{"compound": "Ca4YTe5", "space_group": "I4/mmm", "method": "r²SCAN+rVV10", "Ca 3d contribution to N(EF) in states per eV per Ca atom": 0.14, "Y 4d contribution to N(EF) in states per eV per Y atom": 1.02, "Te 5s contribution to N(EF) in states per eV per Te atom": 0.001, "Te 5p contribution to N(EF) in states per eV per Te atom": 0.027}
{"compound": "Rb2LaReN4", "space_group": "I-4", "method": "mBJ", "remark": "doubtful", "me* [m_0]": 1.36}
{"compound": "Fe6Rh5Ir", "space_group": "Immm", "method": "r2SCAN", "on-site magnetic moment m_Ir [μ_B]": 1.00}
{"compound": "ZnMn2SnO6", "space_group": "R3", "method": "r2SCAN", "calculated bandgap [eV]": 0.35}
{"compound": "Ba2MgReN4", "space_group": "P2_1/m", "system": "calculated at 600 K", "method": "r2SCAN", "frequency at 50% cumulative lattice thermal conductivity for 100 nm grains [cm^-1]": 54, "frequency at 90% cumulative lattice thermal conductivity for 100 nm grains [cm^-1]": 147}
{"compound": "YbNi2As2", "space_group": "I4/mmm", "system": "+1% biaxial strain in the (100) plane", "method": "HSE06", "calculated bandgap [eV]": 0.00}
{"compound": "brownmillerite-type Sr2Co2O5", "space_group": "Ima2", "method": "r²SCAN+U", "unscreened plasma energy of the conduction electrons [eV]": 1.47, "lowest bare plasma energy over all polarisations [eV]": 0.26, "lowest plasmon excitation energy [eV]": 0.69, "transparency bandwidth above the plasmon resonance [eV]": 0.04, "solar absorptance at zero transmittance [%]": 81, "light transmittance τv of a 10 nm layer [%]": 72}
{"compound": "potassium trifluoromanganate (KMnF3)", "space_group": "Pnma", "observed": "KMnF3 (cubic, Pm-3m): electronic permittivity 2.1 (300 K, infrared reflection), refractive index 1.4472 (at 579.1 nm, 298 K)", "method": "r²SCAN+U and HSE06", "ion-clamped dielectric constant": 2.16, "phonon contribution to the static permittivity": 6.72, "refraction index": 1.47, "linear birefringence": 0.002, "sub-gap reflectivity R": 0.036, "electronic polarizability αe [Å³ per formula unit]": 4.89}
{"compound": "K6CoF8", "space_group": "R-3m", "method": "r²SCAN+U", "energy above the hull (EAH) [meV/atom]": 26, "D_calc [g cm⁻³]": 2.62}
{"compound": "Pt6CuZn3", "space_group": "P2_1/m", "method": "r2SCAN", "volume [A^3/atom]": 14.3}
{"compound": "umangite (Cu3Se2)", "method": "HSE06", "magnitude of the largest Se magnetic moment within atomic spheres [μ_B]": 0.16, "magnitude of the largest Cu magnetic moment within atomic spheres [μ_B]": 0.15}
{"compound": "InSbSe", "space_group": "Cm", "method": "r²SCAN+rVV10", "mean Bader charge on indium atoms [e]": 0.87, "mean Bader charge on antimony atoms [e]": -0.04, "mean Bader charge on selenium atoms [e]": -0.83}